Formula, Symmetry, Theory, Remark, Result
CdPbSSe, I-4m2, SevenNet-l3i5 (machine-learned potential), -, cell volume V 407.5 Å³; number of atoms in the cell 16; volume per atom 25.47 Å³
Hg2AgAlTe4, "I-42m, #121", r²SCAN, -, cell volume V (Z = 2) 528.8 Å³
Fr2LiAcCl6, "Fm-3m, #225", r2SCAN+rVV10, -, cell volume V 1268 Å³; number of atoms in the cell 40
BeZn6S7, "R3m, #160", PBEsol, -, cell volume V (hexagonal axes) 778.2 Å³; number of atoms in the cell 42
KNaAsH, P3m1, PET-MAD-S 1.6 (machine-learned potential), -, cell volume V (4 atoms) 96.60 Å³
ScTe2, "P-3m1, #164", r2SCAN+rVV10, -, cell volume V 90.63 Å³; number of formula units Z 1
K2S2O7 (potassium pyrosulfate), "P1, #1", r²SCAN, -, cell volume V 178.6 Å³; number of atoms in the cell 11; volume per atom 16.24 Å³
ScGaP2, "R-3m, #166", PW91, -, cell volume V (hexagonal axes) 221.1 Å³; number of formula units Z 3
NaGaGeSeS3, "P1, #1", PBEsol, -, cell volume V 172.8 Å³; number of atoms in the cell 7
Y10Au3As8O10, "I4, #79", r²SCAN, -, cell volume V 1132 Å³; number of atoms in the cell 62
ScIn3Se6, "Pmm2, #25", r2SCAN+rVV10, -, cell volume V (80 atoms) 2139 Å³
YPt2Ge2, "P4/nmm, #129", r²SCAN, -, cell volume V (10 atoms) 184.3 Å³; volume per atom 18.43 Å³
Nd2O2S (neodymium oxysulfide), "P-3m1, #164", r²SCAN, -, cell volume V (Z = 1) 93.40 Å³
Sc2MgAl5, Amm2, r²SCAN, -, cell volume V 285.6 Å³; number of formula units Z 2
Cu2SnSiH12, "P-1, #2", PBEsol, -, cell volume V 150.9 Å³; number of atoms in the cell 16
AuMnAs, "P4/nmm, #129", PBE, not the ground state, cell volume V 107.8 Å³; number of formula units Z 2
Eu2In6Cd, "P-3m1, #164", MACE-MPA-0 (machine-learned potential), -, cell volume V (9 atoms) 248.6 Å³
HfTiS4, Cmmm, PET-OMAD-S (machine-learned potential), -, cell volume V 245.9 Å³; number of formula units Z 2; volume per atom 20.50 Å³
Li2CdPb, Fm-3m, PET-OMat-S (machine-learned potential), -, cell volume V (16 atoms) 322.9 Å³
CoTi, "R-3m, #166", PBEsol, -, "cell volume V (hexagonal axes, 6 atoms) 78.22 Å³"
Tl2Al2SSe3, "P3m1, #156", PET-OMAD-S+D3(BJ) (machine-learned potential), -, cell volume V 197.3 Å³; number of formula units Z 1; volume per atom 24.66 Å³
Ca3Re2CoO9, Cmcm, PBE+U, -, cell volume V (Z = 4) 747.0 Å³
InSbS3, "C2/m, #12", r2SCAN+D3(BJ), -, cell volume V 462.5 Å³; number of formula units Z 4
Cu3MgV4O14, P1, r2SCAN+U, -, cell volume V 293.0 Å³; number of formula units Z 1; volume per atom 13.32 Å³
IrInP, "F-43m, #216", PET-MAD-S 1.6 (machine-learned potential), -, cell volume V 222.6 Å³; number of atoms in the cell 12
LiScO2, I41/amd, LDA, -, cell volume V 155.0 Å³; number of formula units Z 4
TaMoN, "P3m1, #156", PBE, -, cell volume V (Z = 1) 39.02 Å³; volume per atom 13.01 Å³
Fe2TiO5 (ferric titanate), "C2/m, #12", r2SCAN+U, -, cell volume V 401.9 Å³; number of atoms in the cell 32
Li3MgAg4, "Im-3m, #229", PBE, -, cell volume V 268.7 Å³; number of formula units Z 2
TiSn2, "Fddd, #70", PBEsol, -, cell volume V (48 atoms) 1038 Å³
CaLa5Mg6, "Cmmm, #65", r²SCAN, -, cell volume V 758.2 Å³; number of formula units Z 2; volume per atom 31.59 Å³
Na3Mg4CdOF11, "Pm, #6", r2SCAN+rVV10, -, cell volume V 221.2 Å³; number of formula units Z 1; volume per atom 11.06 Å³